1. scheelite ZrGeO4: HSE06+D3 stiffness matrix element C33 351 GPa, stiffness matrix element C44 85.8 GPa, stiffness matrix element C66 109 GPa